formula & symmetry & method & result \\
\hline
β-magnesium dichloride & - & LDA & unit cell volume 62.24 Å³; number of formula units Z 1 \\
GaAg$_{2}$Zr & Fm$\bar{3}$m & MACE-MPA-0 (machine-learned potential) & unit-cell volume 290.0 Å³; number of atoms in the cell 16 \\
Mg2CoZn2Cd & C2/m & PBEsol & unit cell volume (12 atoms) 192.7 Å³ \\
TiCoF$_{8}$ & C2/m & r2SCAN+U & conventional cell volume (Z = 4) 489.6 Å³; volume per atom 12.24 Å³ \\
SiGe & P3m1 & PBEsol & conventional cell volume (8 atoms) 171.3 Å³; volume per atom 21.42 Å³ \\
PdKH & Cmcm & MACE-MPA-0 (machine-learned potential) & volume of the unit cell 274.5 Å³; number of formula units Z 4 \\
Ag$_{3}$AsSe$_{4}$ & P$\bar{4}$3m & PBEsol & cell volume V (Z = 1) 202.4 Å³ \\
Hf3TiO8 & Pmm2 & LDA & volume of the conventional unit cell (12 atoms) 123.3 Å³ \\
Ti3Ir2ZnGa2Al & Amm2 & SOGGA11 & unit-cell volume 283.2 Å³; number of formula units Z 2 \\
InScO$_{3}$ & Pmn2$_{1}$ & MACE-MPA-0 (machine-learned potential) & volume of the conventional unit cell 232.8 Å³; number of atoms in the cell 20; volume per atom 11.64 Å³ \\
ErBi2O4I & P4/mmm, no. 123 & r2SCAN+rVV10 & unit cell volume (Z = 1) 144.2 Å³ \\
NiZr$_{3}$Hf$_{3}$Sb$_{2}$ & P$\bar{6}$2m & PET-OMat-S (machine-learned potential) & unit cell volume 189.9 Å³; number of atoms in the cell 9; volume per atom 21.10 Å³ \\
graphite (C) & P63/mmc & rVV10 & unit-cell volume 35.45 Å³; number of atoms in the cell 4 \\
KCu2As2 & I4/mmm & HSE06 & unit cell volume 189.4 Å³; number of atoms in the cell 10; volume per atom 18.94 Å³ \\
MgY & Cmmm & r²SCAN & unit-cell volume 557.6 Å³; number of atoms in the cell 20 \\
Ga$_{7}$Au$_{4}$Y$_{3}$ & C2/m & r²SCAN & cell volume V (28 atoms) 533.4 Å³ \\
fcc iron & Fm$\bar{3}$m & SevenNet-l3i5 (machine-learned potential) & unit cell volume (4 atoms) 42.64 Å³ \\
InGaS3 & Cmc21 & SevenNet-l3i5+D3(BJ) (machine-learned potential) & conventional cell volume (Z = 4) 443.2 Å³; volume per atom 22.16 Å³ \\
Pt$_{4}$La$_{3}$Ca$_{3}$ & R$\bar{3}$ & r2SCAN+rVV10 & volume of the conventional unit cell (hexagonal axes) 2362 Å³; number of formula units Z 9; volume per atom 26.25 Å³ \\
strontium zirconium oxide (SrZrO$_{3}$) & P4mm & r²SCAN & volume of the unit cell 71.63 Å³; number of formula units Z 1 \\
Mn$_{2}$Se$_{3}$ & P2$_{1}$/m & r²SCAN & cell volume V (Z = 2) 213.3 Å³; volume per atom 21.33 Å³ \\
Ni$_{8}$As$_{2}$P & C2/m & HSE06 & conventional cell volume (22 atoms) 247.9 Å³ \\
Al$_{2}$ScInSb$_{4}$ & I$\bar{4}$ & vdW-DF2 & conventional cell volume 569.5 Å³; number of formula units Z 2; volume per atom 35.60 Å³ \\
Al$_{3}$Ga$_{2}$Sb$_{5}$ & I$\bar{4}$m2 & PBEsol & unit cell volume 578.5 Å³; number of formula units Z 2; volume per atom 28.93 Å³ \\
MnSnF6 & P-1 & PBEsol & volume of the unit cell 123.5 Å³; number of formula units Z 1 \\
strontium aluminate (SrAl$_{2}$O$_{4}$) & Pnma & r²SCAN & unit cell volume 283.9 Å³; number of formula units Z 4; volume per atom 10.14 Å³ \\
SnAg$_{4}$Sb & P4/mmm & r²SCAN & unit cell volume (Z = 1) 122.4 Å³; volume per atom 20.40 Å³ \\
AlWMoTi & P4mm & rSCAN & cell volume V (Z = 1) 62.77 Å³; volume per atom 15.69 Å³ \\
Zr3Sn & P63/mmc & PBEsol & conventional cell volume (Z = 2) 172.2 Å³; volume per atom 21.52 Å³ \\
TlTaSe2 & P63/mmc & PBEsol & cell volume V (8 atoms) 192.2 Å³ \\
Al$_{2}$GeSe & Pmmm & r²SCAN & unit cell volume (Z = 1) 75.61 Å³ \\
AgCd2AlO4 & I-42m & PET-OMat-S (machine-learned potential) & volume of the conventional unit cell 239.1 Å³; number of atoms in the cell 16 \\